DFT results

* ScZnIn2 in P4/mmm: optPBE-vdW average volume per atom 21.1 Å³ per atom
* RhF₃ (10-14) covered by Ag (110): r2SCAN+rVV10 (remark: this method failed a lab check: work of separation) work of separation per unit area 1.91 J/m2
* Bi₂SrZn₂ in #69: r2SCAN+rVV10 real part ε1 of the complex permittivity for 633 nm light 6.6, ε2 at 633 nm 19
* CdCu₂In₂S₅ in #8: HSE06 average volume per atom 22.3 Å³ per atom
* BaOs2P2 in I4/mmm: r2SCAN G 53 GPa, Young's modulus 136 GPa
* Nb3Se5Cl7 in P21/m: B3LYP (remark: it relaxed far from the starting structure) calculated energy gap 2.76 eV; vs observed: band gap 1.49 eV (monoclinic, 300 K)
* MnSO4·4H2O in P21/c: r2SCAN+U+rVV10 mean Bader atomic volume of manganese 10.1 Å^3, mean Bader atomic volume of hydrogen 1.8 Å^3, mean Bader atomic volume of sulfur 3.5 Å^3, mean Bader atomic volume of oxygen 16.3 Å^3
* GeN₄SiZn₂ in #4, Ge-on-Zn antisite (GeZn), 2a site (0.41, 0.5, 0.88), in equilibrium with the host's decomposition products: r2SCAN with HSE06 band edges E_f(q = +2, EF = E_VBM) -2.89 eV, E_f(q = 0, EF = E_VBM) 3.71 eV
* OPrSe₂V in #12, biaxially strained by -0.5% in the (001) plane: PBEsol average volume per atom 17.6 Å³ per atom
* AlRhSc₄Zn₂ in #166: r2SCAN product of resistivity and electron mean free path along the least favourable axis 20.2 ×10⁻¹⁶ Ω m²
* As₃Mg₄ in #220, Mg-site Pb (PbMg), 1 out of 16: LDA N(E) within ~0.4 eV of EF 0.487 states/eV per atom
* FePO4 in Pna21: r2SCAN+U magnetic moment per atom 0.00 μB/atom